DFT results

Crystal, Symmetry, System, Theory, Remark, Magnetic moment per atom [Bohr magnetons per atom]
orthorhombic silver thiophosphate, "Pmn21, no. 31", -, r2SCAN meta-GGA, -, 0.00
CsCl-type CaPd, -, -, r2SCAN+rVV10, -, 0.00
tetragonal Na2MnSnTe4, "P-4, no. 81", -, HSE06 hybrid DFT, doubtful: it relaxed to a cell whose proportions differ from the given one's by over 8%, 0.00
rhombohedral Mg2PtGaO6, "R3, no. 146", -, r2SCAN meta-GGA, -, 0.09
rhombohedral ScNb3O6, "R32, no. 155", -, r2SCAN meta-GGA, -, 0.00
orthorhombic Sr2CoO3, "Immm, no. 71", -, r2SCAN+rVV10, the magnetic order is undecided, 0.24
orthorhombic RbLiPuTe3, "Cmcm, no. 63", -, r2SCAN+rVV10, -, 0.00
rhombohedral Cs2CeCu3F12, "R-3m, no. 166", -, r2SCAN+U, -, 0.06
monoclinic BaVO(H2PO4)(PO4)·H2O, "P21/c, no. 14", -, r2SCAN+U, -, 0.06
calcite-type iron borate, -, "uniaxially strained by +2% along [0001], zero transverse strain", DFT (PBEsol), -, 0.00
HfVAs, Pnma, -, r2SCAN meta-GGA, -, 0.00
trigonal lead phosphate, "P3, no. 143", -, r2SCANh, -, 0.00